Calculated properties

Li₄MgHf₁₅N₂₀ in P4/m / r2SCAN meta-GGA / ΔR between polarizations at 555 nm: 0 points
Mg₃TiO₃N in P4/mmm / r2SCAN meta-GGA / ΔR between polarizations at 555 nm: 8 points
Ge₄W₃N₉ in P-6m2 / r2SCAN meta-GGA / ΔR between polarizations at 555 nm: 3 points